Computed values

Au3In6Sr2 in P-62m, #189 by r2SCAN → hyperbolic bandwidth 0.00 eV, mean ε2 over 800–2500 nm (interband only, no Drude term) 48
Ag3La2Y3 in Immm, #71 by r2SCAN → hyperbolic bandwidth 0.00 eV, mean ε2 over 800–2500 nm (interband only, no Drude term) 40
Ag9Sn2Sr in R-3m, #166 by r2SCAN → hyperbolic bandwidth 0.00 eV, mean ε2 over 800–2500 nm (interband only, no Drude term) 58
Cu6YZn6 in Immm, #71 by r2SCAN → hyperbolic bandwidth 0.00 eV, mean ε2 over 800–2500 nm (interband only, no Drude term) 65
Ga2MgPdZn in P2_1/m, #11 by r2SCAN → hyperbolic bandwidth 0.00 eV, mean ε2 over 800–2500 nm (interband only, no Drude term) 32
MgPt2Ti in P4/mmm, #123 by r2SCAN → hyperbolic bandwidth 0.00 eV, mean ε2 over 800–2500 nm (interband only, no Drude term) 47
La2PdSn4 in Amm2, #38 by r2SCAN → hyperbolic bandwidth 0.00 eV, mean ε2 over 800–2500 nm (interband only, no Drude term) 25
MgGa2Al6 in C2/m by r2SCAN → hyperbolic bandwidth 0.00 eV, mean ε2 over 800–2500 nm (interband only, no Drude term) 87
Mo4V2W3 in P-3m1, #164 by r2SCAN → hyperbolic bandwidth 0.00 eV, mean ε2 over 800–2500 nm (interband only, no Drude term) 35
AgGe4La2Pt3 in P-4m2, #115 by r2SCAN → hyperbolic bandwidth 0.00 eV, mean ε2 over 800–2500 nm (interband only, no Drude term) 27
In3PdRh2 in P4/mmm, #123 by r2SCAN → hyperbolic bandwidth 0.00 eV, mean ε2 over 800–2500 nm (interband only, no Drude term) 27
La2PtRh3Sn4 in P-4m2, #115 by r2SCAN → hyperbolic bandwidth 0.00 eV, mean ε2 over 800–2500 nm (interband only, no Drude term) 32
Nb2NiRh2 in C2/m by r2SCAN → hyperbolic bandwidth 0.00 eV, mean ε2 over 800–2500 nm (interband only, no Drude term) 59
Ag6HfY in Pmm2, #25 by r2SCAN → hyperbolic bandwidth 0.00 eV, mean ε2 over 800–2500 nm (interband only, no Drude term) 34
B6Ta2Ti in P6/mmm, #191 by r2SCAN → hyperbolic bandwidth 0.00 eV, mean ε2 over 800–2500 nm (interband only, no Drude term) 27
Nb2W in Fmmm, #69 by r2SCAN → hyperbolic bandwidth 0.00 eV, mean ε2 over 800–2500 nm (interband only, no Drude term) 29
Mo4PdV5 in P4/mmm, #123 by r2SCAN → hyperbolic bandwidth 0.00 eV, mean ε2 over 800–2500 nm (interband only, no Drude term) 69
Cu2Zn2Ga in C2/m by r2SCAN → hyperbolic bandwidth 0.00 eV, mean ε2 over 800–2500 nm (interband only, no Drude term) 32
LaNi4Sb2 in P42/mnm by r2SCAN → hyperbolic bandwidth 0.00 eV, mean ε2 over 800–2500 nm (interband only, no Drude term) 32
LaPt4Sn3Sr2 in P-4m2, #115 by r2SCAN → hyperbolic bandwidth 0.00 eV, mean ε2 over 800–2500 nm (interband only, no Drude term) 30
Sr2Au5Ga3 in P-4m2 by r2SCAN → hyperbolic bandwidth 0.30 eV, mean ε2 over 800–2500 nm (interband only, no Drude term) 38
Hf4AuAlN2 in P-6m2 by r2SCAN → hyperbolic bandwidth 0.00 eV, mean ε2 over 800–2500 nm (interband only, no Drude term) 32
Ag5AuY6 in Cmmm, #65 by r2SCAN → hyperbolic bandwidth 0.00 eV, mean ε2 over 800–2500 nm (interband only, no Drude term) 29
Ni2InSi in P63/mmc by r2SCAN → hyperbolic bandwidth 0.00 eV, mean ε2 over 800–2500 nm (interband only, no Drude term) 19
MgPt3 in I4/mmm, #139 by r2SCAN → hyperbolic bandwidth 0.00 eV, mean ε2 over 800–2500 nm (interband only, no Drude term) 56
AuNiSb4 in P2_1/c, #14 by r2SCAN → hyperbolic bandwidth 0.00 eV, mean ε2 over 800–2500 nm (interband only, no Drude term) 39
Mg3BiN in C2/m by r2SCAN → hyperbolic bandwidth 0.63 eV, mean ε2 over 800–2500 nm (interband only, no Drude term) 15
CuIn4IrSc2 in Amm2, #38 by r2SCAN → hyperbolic bandwidth 0.00 eV, mean ε2 over 800–2500 nm (interband only, no Drude term) 35
AgIr2Zn3 in Cmmm, #65 by r2SCAN → hyperbolic bandwidth 0.00 eV, mean ε2 over 800–2500 nm (interband only, no Drude term) 25
AlCu2Y in P6_3/mmc, #194 by r2SCAN → hyperbolic bandwidth 0.00 eV, mean ε2 over 800–2500 nm (interband only, no Drude term) 24
Ca3Pt2Zn4 in C2/m, #12 by r2SCAN → hyperbolic bandwidth 0.00 eV, mean ε2 over 800–2500 nm (interband only, no Drude term) 35
AgAl4Au3Sr2 in P-4m2, #115 by r2SCAN → hyperbolic bandwidth 0.00 eV, mean ε2 over 800–2500 nm (interband only, no Drude term) 42